First-principles data

| Crystal | Symmetry | System | Functional | Result |
|---|---|---|---|---|
| CoTi$_3$Te$_6$ | R-3, rhombohedral | - | HSE06 hybrid DFT | calculated E$_g$ 0.0 eV |
| EuZn$_2$Si$_2$O$_7$ | Cmcm, orthorhombic | - | r2SCAN meta-GGA | calculated E$_g$ 0.0 eV |
| Ta$_8$C$_6$N$_3$ | P-31m, trigonal | (2-1-14) surface plane | r2SCAN meta-GGA | surface energy per unit area 1.5 J/m² |
| Ba2Ag2AsP | P-6m2 | holes | HSE06 + SOC | maximum power factor per unit relaxation time (PF/τ) for Seebeck magnitudes ≥ 100 μV/K at 300 K 4.3 ×10¹⁰ W/(m K² s) |
| TiCrAs$_2$ | Pmc2$_1$, orthorhombic | - | r²SCAN+SOC | calculated E$_g$ 0.0 eV |
| Ba2InPO6 | Fm-3m | +2.25% biaxial strain in the (001) plane | PET-OMat-S (machine-learned potential) | lowest optical-branch frequency at the BZ center (negative for an imaginary mode) 111.8 1/cm |
| ordered W$_{0.5}$Mo$_{0.5}$O$_3$ | Amm2, orthorhombic | - | GW (G₀W₀@r²SCAN) | calculated E$_g$ 3.0 eV |
| Bi$_2$HgO$_4$ | C2/m, monoclinic | - | r²SCAN + SOC | spin splitting of the valence band 0.00 meV; valence-band spin-splitting coefficient α 0.00 eV Å; spin splitting of the conduction band 0.00 meV; conduction band spin splitting parameter α$_c$ 0.00 eV Å |
| Cs$_3$Mo$_2$Cl$_9$ | P6$_3$/mmc, hexagonal | - | r²SCAN+U+rVV10 | average phonon frequency of the Cs atoms 56 1/cm; average phonon frequency of the Mo atoms 180 1/cm; average phonon frequency of the Cl atoms 172 1/cm |
| Sc6Pd5Bi | Immm | - | r2SCAN meta-GGA | stiffness coefficient c$_{44}$ 33.3 GPa; stiffness coefficient c$_{55}$ 28.9 GPa; stiffness coefficient c$_{66}$ 40.8 GPa |
| Ca3AlAs3 | Cmce | - | r²SCAN+rVV10 shifted to the HSE06 gap | long-wavelength refractive index 2.86; electronic dielectric constant 8.19; refractive index n (λ = 589 nm) 3.40; long-wavelength Δn 0.060; Δn(589 nm) 0.158; direct optical absorption onset E$_{onset}$ at 1 μm⁻¹ 2.07 eV |
| film of monoclinic Y$_2$SiO$_5$(20-1) on monoclinic Lu$_2$SiO$_5$(20-1) | - | - | r²SCAN+rVV10 with HSE06 band edges | valence band offset of the film with respect to the substrate -0.117 eV; conduction band offset of the film with respect to the substrate -0.0738 eV |